Computed values

Calculations on gamma-lithium metaborate (temperature: 300) with Boltzmann equation in r2SCAN yield an average lattice thermal conductivity at room temperature (r2SCAN) of 35.3 W/m-K, a κ_lat along the lowest-conductivity axis (T = 300 K, BTE, r²SCAN) of 33.99 W/m-K, a r2SCAN BTE mode-averaged phonon linewidth normalized by frequency at room temperature of 0.79 % and a relative coherence contribution to the lattice thermal conductivity at room temperature (BTE, r2SCAN) of 1.34 %.
Calculations on BaW6O12 (space group R-3) (temperature: 300) with Boltzmann equation in r2SCAN yield an average lattice thermal conductivity at room temperature (r2SCAN) of 4 W/m-K, a κ_lat along the lowest-conductivity axis (T = 300 K, BTE, r²SCAN) of 3.54 W/m-K, a ratio of κL in the most conductive direction to that in the least conductive at room temperature (Boltzmann transport, r²SCAN) of 1.42, a r2SCAN BTE mode-averaged phonon linewidth normalized by frequency at room temperature of 1.30 % and a relative coherence contribution to the lattice thermal conductivity at room temperature (BTE, r2SCAN) of 4.50 %.